rhombohedral Bi$_{2}$MnTiO$_{6}$ [R3, no. 146]; r2SCAN+U; bulk-to-shear modulus ratio: 3.54; longitudinal elastic wave velocity (v$_{l}$): 4.08 km/s; transverse elastic wave velocity v$_{t}$: 1.85 km/s; mean acoustic wave velocity: 2.08 km/s; θ$_{Debye}$: 263 K; minimum lattice contribution to the thermal conductivity: 0.78 W/m-K
rhombohedral ScInAl$_{2}$N$_{4}$ [R-3m, no. 166], (0001)-plane biaxial strain: -3.6%, cell clamped out of plane; r2SCAN; mean nearest-neighbor separation: 2.072 angstrom; shortest In–X distance (X in the first shell): 2.241 angstrom; longest In bond length in the first coordination shell: 2.241 angstrom